Computed values

formula & symmetry & method & result \\
\hline
manganese iodide & Pnnm, No. 58 & r2SCAN+U & unit-cell volume 633.6 Å³; number of atoms in the cell 18 \\
Na₂NpTaN₄ & P2/m, No. 10 & DFT (r2SCAN) & unit-cell volume 105.8 Å³; number of formula units Z 1 \\
ordered W₀.₇₅Mo₀.₂₅O₃ & Pmm2, No. 25 & DFT-PBEsol & unit-cell volume 222.9 Å³; number of atoms in the cell 16; volume per atom 13.93 Å³ \\
Ti₂V₃Mn & R3̄m, No. 166 & DFT-PBEsol & unit-cell volume (hexagonal axes, Z = 3) 248.6 Å³ \\
Fr2Na3Cl5 & C2/m & hybrid DFT (HSE06) & unit-cell volume 635.5 Å³; number of atoms in the cell 20; volume per atom 31.77 Å³ \\
WRu & Pmma, No. 51 & DFT (r2SCAN) & unit-cell volume 58.88 Å³; number of formula units Z 2; volume per atom 14.72 Å³ \\
ordered MgSe₀.₈S₀.₂ & Cmc2₁, No. 36 & hybrid DFT (HSE06) & unit-cell volume (40 atoms) 1023 Å³; volume per atom 25.57 Å³ \\
Cs₆MgC₄₈ & P6/mmm, No. 191 & DFT (r2SCAN) & unit-cell volume 771.6 Å³; number of formula units Z 1 \\
hcp copper & P6₃/mmc, No. 194 & PBE+D3(BJ) & unit-cell volume 22.90 Å³; number of atoms in the cell 2 \\
MgCdZn₄O₆ & P3m1, No. 156 & DFT-PBE & unit-cell volume (Z = 1) 156.8 Å³ \\
Hf4Se7Te & P3m1 & DFT (LDA) & unit-cell volume 285.5 Å³; number of formula units Z 1 \\
CsAlSnSe3 & Cmc21 & DFT-PBE & unit-cell volume 801.1 Å³; number of atoms in the cell 24; volume per atom 33.38 Å³ \\
LiMgPtGe & F4̄3m, No. 216 & DFT (r2SCAN) & unit-cell volume (Z = 4) 237.9 Å³ \\
YPd₈Zn₂ & C2/m, No. 12 & DFT (r2SCAN) & unit-cell volume (Z = 2) 341.7 Å³ \\
TiNb₆Ga & Amm2, No. 38 & DFT (r2SCAN) & unit-cell volume 280.7 Å³; number of formula units Z 2; volume per atom 17.55 Å³ \\
Na3LuI6 & C2 & r2SCAN+rVV10 & unit-cell volume 735.4 Å³; number of formula units Z 2; volume per atom 36.77 Å³ \\
Sc₂Ti₂O₇ & P1̄, No. 2 & r2SCANh & unit-cell volume 243.8 Å³; number of atoms in the cell 22 \\
ordered Ge₀.₅Sn₀.₅C & P6̄m2, No. 187 & rev-vdW-DF2 & unit-cell volume (4 atoms) 69.97 Å³ \\
Ag2NiSn & P4/mmm & DFT-PBEsol & unit-cell volume (4 atoms) 64.59 Å³ \\
γ-titanium aluminide & - & DFT (LDA) & unit-cell volume 30.60 Å³; number of formula units Z 1 \\
AgO₂ & Fd3̄m, No. 227 & DFT-PBE & unit-cell volume (Z = 16) 756.5 Å³ \\
W₂SeS₃ & P6̄m2, No. 187 & r2SCAN+rVV10 & unit-cell volume 224.6 Å³; number of formula units Z 2; volume per atom 18.72 Å³ \\
RaCe₂MnS₅ & I4/mcm, No. 140 & DFT (r2SCAN) & unit-cell volume 885.2 Å³; number of formula units Z 4 \\
CdHgS2 & R3m & Stillinger-Weber (force field) & unit-cell volume (hexagonal axes) 299.8 Å³; number of formula units Z 3 \\